Computed values

Task: estimate the PBEsol+DMFT result for BaSr3Cu2O4Se2 in I4mm.
Answer: electronic heat capacity coefficient γ 10.90 mJ/(mol K²)